{"compound": "HgC₄N₃H₅Cl₂", "space_group": "P2₁/m", "method": "r²SCAN+rVV10", "entropy of lattice vibrations at 50 K [J/(mol K)]": 42, "entropy of lattice vibrations at 100 K [J/(mol K)]": 99, "entropy of lattice vibrations at 200 K [J/(mol K)]": 183, "entropy of lattice vibrations at 298 K [J/(mol K)]": 248, "entropy of lattice vibrations at 600 K [J/(mol K)]": 400, "entropy of lattice vibrations at 1000 K [J/(mol K)]": 544}
{"compound": "Gd5Ru2O12", "space_group": "C2/m", "method": "r2SCAN meta-GGA", "entropy of lattice vibrations at 50 K [J/(mol K)]": 27, "entropy of lattice vibrations at 100 K [J/(mol K)]": 101, "entropy of lattice vibrations at 200 K [J/(mol K)]": 258, "entropy of lattice vibrations at 298 K [J/(mol K)]": 395, "entropy of lattice vibrations at 600 K [J/(mol K)]": 686, "entropy of lattice vibrations at 1000 K [J/(mol K)]": 920}
{"compound": "SrPtIn", "space_group": "Pnma", "method": "r2SCAN meta-GGA", "entropy of lattice vibrations at 50 K [J/(mol K)]": 23.1, "entropy of lattice vibrations at 100 K [J/(mol K)]": 59.7, "entropy of lattice vibrations at 200 K [J/(mol K)]": 106.8, "entropy of lattice vibrations at 298 K [J/(mol K)]": 135.6, "entropy of lattice vibrations at 600 K [J/(mol K)]": 187.5, "entropy of lattice vibrations at 1000 K [J/(mol K)]": 225.6}
{"compound": "Cu₂BeGeSe₄", "space_group": "I4̄2m", "method": "r2SCAN meta-GGA", "entropy of lattice vibrations at 50 K [J/(mol K)]": 31.2, "entropy of lattice vibrations at 100 K [J/(mol K)]": 92.0, "entropy of lattice vibrations at 200 K [J/(mol K)]": 192.8, "entropy of lattice vibrations at 298 K [J/(mol K)]": 263.2, "entropy of lattice vibrations at 600 K [J/(mol K)]": 396.0, "entropy of lattice vibrations at 1000 K [J/(mol K)]": 496.8}
{"compound": "Ba2Cu(PO4)2", "space_group": "C2/m", "method": "r2SCAN meta-GGA", "entropy of lattice vibrations at 50 K [J/(mol K)]": 26, "entropy of lattice vibrations at 100 K [J/(mol K)]": 83, "entropy of lattice vibrations at 200 K [J/(mol K)]": 186, "entropy of lattice vibrations at 298 K [J/(mol K)]": 268, "entropy of lattice vibrations at 600 K [J/(mol K)]": 450, "entropy of lattice vibrations at 1000 K [J/(mol K)]": 602}
{"compound": "MgV2O4", "space_group": "I41/a", "method": "r²SCAN+U", "entropy of lattice vibrations at 50 K [J/(mol K)]": 2.8, "entropy of lattice vibrations at 100 K [J/(mol K)]": 15.4, "entropy of lattice vibrations at 200 K [J/(mol K)]": 59.5, "entropy of lattice vibrations at 298 K [J/(mol K)]": 104.3, "entropy of lattice vibrations at 600 K [J/(mol K)]": 206.5, "entropy of lattice vibrations at 1000 K [J/(mol K)]": 291.2}
{"compound": "Cu₂MgMnS₄", "space_group": "I4̄2m", "method": "r2SCAN meta-GGA", "entropy of lattice vibrations at 50 K [J/(mol K)]": 27.2, "entropy of lattice vibrations at 100 K [J/(mol K)]": 79.2, "entropy of lattice vibrations at 200 K [J/(mol K)]": 172.0, "entropy of lattice vibrations at 298 K [J/(mol K)]": 240.8, "entropy of lattice vibrations at 600 K [J/(mol K)]": 372.8, "entropy of lattice vibrations at 1000 K [J/(mol K)]": 472.8}
{"compound": "hexagonal MnPtGa", "space_group": "P63/mmc", "method": "r2SCAN meta-GGA", "entropy of lattice vibrations at 50 K [J/(mol K)]": 15.0, "entropy of lattice vibrations at 100 K [J/(mol K)]": 42.9, "entropy of lattice vibrations at 200 K [J/(mol K)]": 85.2, "entropy of lattice vibrations at 298 K [J/(mol K)]": 113.1, "entropy of lattice vibrations at 600 K [J/(mol K)]": 164.1, "entropy of lattice vibrations at 1000 K [J/(mol K)]": 201.9}
{"compound": "HfSiO₄ (hafnium(IV) silicate)", "space_group": "I4₁/amd", "method": "r2SCAN meta-GGA", "entropy of lattice vibrations at 50 K [J/(mol K)]": 3.6, "entropy of lattice vibrations at 100 K [J/(mol K)]": 18.0, "entropy of lattice vibrations at 200 K [J/(mol K)]": 55.8, "entropy of lattice vibrations at 298 K [J/(mol K)]": 90.6, "entropy of lattice vibrations at 600 K [J/(mol K)]": 172.2, "entropy of lattice vibrations at 1000 K [J/(mol K)]": 242.4}
{"compound": "Gd₄Si₃S₁₂", "space_group": "R3c", "method": "r2SCAN meta-GGA", "entropy of lattice vibrations at 50 K [J/(mol K)]": 66, "entropy of lattice vibrations at 100 K [J/(mol K)]": 184, "entropy of lattice vibrations at 200 K [J/(mol K)]": 393, "entropy of lattice vibrations at 298 K [J/(mol K)]": 549, "entropy of lattice vibrations at 600 K [J/(mol K)]": 857, "entropy of lattice vibrations at 1000 K [J/(mol K)]": 1092}
{"compound": "Mg₃P₂ (trimagnesium diphosphide)", "space_group": "Ia3̄", "method": "r2SCAN meta-GGA", "entropy of lattice vibrations at 50 K [J/(mol K)]": 5.5, "entropy of lattice vibrations at 100 K [J/(mol K)]": 28.0, "entropy of lattice vibrations at 200 K [J/(mol K)]": 80.5, "entropy of lattice vibrations at 298 K [J/(mol K)]": 121.5, "entropy of lattice vibrations at 600 K [J/(mol K)]": 203.0, "entropy of lattice vibrations at 1000 K [J/(mol K)]": 265.5, "measured": "standard entropy 77 J/(mol K) (298 K)"}
{"compound": "In6Se3S2", "space_group": "R-3m", "method": "r²SCAN+rVV10", "entropy of lattice vibrations at 50 K [J/(mol K)]": 91, "entropy of lattice vibrations at 100 K [J/(mol K)]": 218, "entropy of lattice vibrations at 200 K [J/(mol K)]": 386, "entropy of lattice vibrations at 298 K [J/(mol K)]": 491, "entropy of lattice vibrations at 600 K [J/(mol K)]": 680, "entropy of lattice vibrations at 1000 K [J/(mol K)]": 820}
{"compound": "ordered SrSe₀.₅S₀.₅", "space_group": "R3̄m", "method": "r²SCAN+rVV10", "entropy of lattice vibrations at 50 K [J/(mol K)]": 7.8, "entropy of lattice vibrations at 100 K [J/(mol K)]": 26.4, "entropy of lattice vibrations at 200 K [J/(mol K)]": 55.0, "entropy of lattice vibrations at 298 K [J/(mol K)]": 73.6, "entropy of lattice vibrations at 600 K [J/(mol K)]": 107.6, "entropy of lattice vibrations at 1000 K [J/(mol K)]": 133.0}
{"compound": "Pu(SeO₃)₂ (plutonium(IV) selenite)", "space_group": "P2₁/c", "method": "r2SCAN meta-GGA", "entropy of lattice vibrations at 50 K [J/(mol K)]": 21.6, "entropy of lattice vibrations at 100 K [J/(mol K)]": 63.0, "entropy of lattice vibrations at 200 K [J/(mol K)]": 142.2, "entropy of lattice vibrations at 298 K [J/(mol K)]": 205.2, "entropy of lattice vibrations at 600 K [J/(mol K)]": 339.3, "entropy of lattice vibrations at 1000 K [J/(mol K)]": 449.1}
{"compound": "NH4Gd(C2O4)2·H2O", "space_group": "P2/c", "method": "r²SCAN+rVV10", "entropy of lattice vibrations at 50 K [J/(mol K)]": 27, "entropy of lattice vibrations at 100 K [J/(mol K)]": 86, "entropy of lattice vibrations at 200 K [J/(mol K)]": 202, "entropy of lattice vibrations at 298 K [J/(mol K)]": 298, "entropy of lattice vibrations at 600 K [J/(mol K)]": 521, "entropy of lattice vibrations at 1000 K [J/(mol K)]": 727}
{"compound": "brushite (CaHPO₄·2H₂O)", "method": "r²SCAN+rVV10", "entropy of lattice vibrations at 50 K [J/(mol K)]": 10, "entropy of lattice vibrations at 100 K [J/(mol K)]": 42, "entropy of lattice vibrations at 200 K [J/(mol K)]": 112, "entropy of lattice vibrations at 298 K [J/(mol K)]": 173, "entropy of lattice vibrations at 600 K [J/(mol K)]": 317, "entropy of lattice vibrations at 1000 K [J/(mol K)]": 446, "measured": "standard entropy 189.45 J/(mol K) for CaHPO4(H2O)2 (brushite, 298 K)"}
{"compound": "CsLaCdTe₃", "space_group": "Cmcm", "method": "r²SCAN+rVV10", "entropy of lattice vibrations at 50 K [J/(mol K)]": 67.2, "entropy of lattice vibrations at 100 K [J/(mol K)]": 145.2, "entropy of lattice vibrations at 200 K [J/(mol K)]": 240.6, "entropy of lattice vibrations at 298 K [J/(mol K)]": 298.8, "entropy of lattice vibrations at 600 K [J/(mol K)]": 402.6, "entropy of lattice vibrations at 1000 K [J/(mol K)]": 478.8}
{"compound": "BaAgScS₃", "space_group": "P2₁/m", "method": "r2SCAN meta-GGA", "entropy of lattice vibrations at 50 K [J/(mol K)]": 27.6, "entropy of lattice vibrations at 100 K [J/(mol K)]": 75.0, "entropy of lattice vibrations at 200 K [J/(mol K)]": 153.6, "entropy of lattice vibrations at 298 K [J/(mol K)]": 207.6, "entropy of lattice vibrations at 600 K [J/(mol K)]": 309.0, "entropy of lattice vibrations at 1000 K [J/(mol K)]": 384.6}
{"compound": "HfPd₅Si", "space_group": "P4/mmm", "method": "r2SCAN meta-GGA", "entropy of lattice vibrations at 50 K [J/(mol K)]": 19.6, "entropy of lattice vibrations at 100 K [J/(mol K)]": 74.9, "entropy of lattice vibrations at 200 K [J/(mol K)]": 168.0, "entropy of lattice vibrations at 298 K [J/(mol K)]": 231.7, "entropy of lattice vibrations at 600 K [J/(mol K)]": 349.3, "entropy of lattice vibrations at 1000 K [J/(mol K)]": 437.5}
{"compound": "Hg₂CdTeSe₂", "space_group": "Cmc2₁", "method": "r²SCAN+rVV10", "entropy of lattice vibrations at 50 K [J/(mol K)]": 82.2, "entropy of lattice vibrations at 100 K [J/(mol K)]": 153.0, "entropy of lattice vibrations at 200 K [J/(mol K)]": 244.8, "entropy of lattice vibrations at 298 K [J/(mol K)]": 302.4, "entropy of lattice vibrations at 600 K [J/(mol K)]": 405.6, "entropy of lattice vibrations at 1000 K [J/(mol K)]": 481.2}
{"compound": "SrMnO(BO3)", "space_group": "Pnma", "method": "r²SCAN+U", "entropy of lattice vibrations at 50 K [J/(mol K)]": 7.7, "entropy of lattice vibrations at 100 K [J/(mol K)]": 30.8, "entropy of lattice vibrations at 200 K [J/(mol K)]": 80.5, "entropy of lattice vibrations at 298 K [J/(mol K)]": 123.2, "entropy of lattice vibrations at 600 K [J/(mol K)]": 219.8, "entropy of lattice vibrations at 1000 K [J/(mol K)]": 301.7}
{"compound": "AgMnF₆", "space_group": "P1̄", "method": "r²SCAN+U", "entropy of lattice vibrations at 50 K [J/(mol K)]": 20.8, "entropy of lattice vibrations at 100 K [J/(mol K)]": 59.2, "entropy of lattice vibrations at 200 K [J/(mol K)]": 133.6, "entropy of lattice vibrations at 298 K [J/(mol K)]": 193.6, "entropy of lattice vibrations at 600 K [J/(mol K)]": 318.4, "entropy of lattice vibrations at 1000 K [J/(mol K)]": 416.8}
{"compound": "CdS (cadmium monosulfide)", "space_group": "R3m", "method": "r²SCAN+rVV10", "entropy of lattice vibrations at 50 K [J/(mol K)]": 13.8, "entropy of lattice vibrations at 100 K [J/(mol K)]": 30.0, "entropy of lattice vibrations at 200 K [J/(mol K)]": 55.6, "entropy of lattice vibrations at 298 K [J/(mol K)]": 73.2, "entropy of lattice vibrations at 600 K [J/(mol K)]": 106.8, "entropy of lattice vibrations at 1000 K [J/(mol K)]": 132.0, "measured": "CdS (wurtzite, P63mc): standard entropy 71 J/(mol K) (298 K)"}
{"compound": "AgHfSi₂O₇", "space_group": "C2", "method": "r2SCAN meta-GGA", "entropy of lattice vibrations at 50 K [J/(mol K)]": 21, "entropy of lattice vibrations at 100 K [J/(mol K)]": 59, "entropy of lattice vibrations at 200 K [J/(mol K)]": 139, "entropy of lattice vibrations at 298 K [J/(mol K)]": 206, "entropy of lattice vibrations at 600 K [J/(mol K)]": 359, "entropy of lattice vibrations at 1000 K [J/(mol K)]": 488}